Calculated properties

| Crystal | Symmetry | Method | Result |
|---|---|---|---|
| Ge2SSe | R-3m | DFT (PBE) | unit cell volume (hexagonal axes) 255.3 Å³; number of formula units Z 3 |
| Nb14 Ru1 V1 | P4/mmm | r2SCAN meta-GGA | unit cell volume 279.0 Å³; number of formula units Z 1 |